DFT results

* tetragonal Na2TlCuO2 [#139]: r2SCAN+rVV10 density 6.06 g/cm³, energy above competing phases 35 meV/atom, cohesive energy 3.47 eV/atom
* rhombohedral PbSiPAs [#160], at 4 GPa: r2SCAN+rVV10 mean Fermi velocity 10.83 10⁵ m/s
* tetragonal Ti5Mn2N2 [#139]: DFT-r2SCAN density 5.76 g/cm³, cohesive energy 5.37 eV/atom, states at Fermi level 0.49 per eV per atom
* perovskite PbRuO3 [#62]: PBEsol+DMFT at 600 K magnetic ions' share of the states at the poorer edge of the gap by DMFT, taken as 0 if there is no gap or a wide band sets it 0.0 %
* hexagonal HoHg2 [#191]: DFT-PBE shear modulus 28.7 GPa, Young's modulus 75 GPa
* Sr4N2IF [R-3m]: DFT-r2SCAN calculated band gap 1.99 eV
* tetragonal TiAg2Al [#99]: DFT-r2SCAN (remark: without LO-TO splitting) highest zone-center phonon frequency 308 cm-1
* MgHfO3 [R3c], neutral Hf vacancy, 40-atom cell: revTPSS (remark: doubtful: the moment doesn't fit the electron count, so bands are partly filled on this k-mesh) calculated widest gap near the Fermi level 4.282 eV, calculated gap between filled and empty levels 0.000 eV
* monoclinic YHf3S6 [#12]: DFT-r2SCAN least plasma energy over polarisations 2.61 eV, share of sunlight that a flat surface absorbs 58 %, plasmonic quality −ε1/ε2 at 633 nm 0.00, reflectance at 633 nm 23 %, transmittance of daylight through a film 10 nm thick 72 %, contrast of the reflectance between polarisations at 633 nm 13 points
* trirutile LiNbWO6: DFT-r2SCAN density 6.20 g/cm³, energy above competing phases 4 meV/atom, cohesive energy 6.25 eV/atom
* BiSbSe2Te, 2D sheet, two layers, parallel, Se over Te: PBE+D3(BJ) lattice constant a 4.148 Å, mean distance to the nearest neighbour 2.900 Å, height between the outermost atoms 16.86 Å, spacing of the two layers' centres 9.641 Å
* SrPd2In2 [P4/nmm], wavelength: 633, thickness: 10: PBEsol, for the best-conducting or the mean polarisation energy of the lowest plasmon for the best-conducting or the mean polarisation 10.12 eV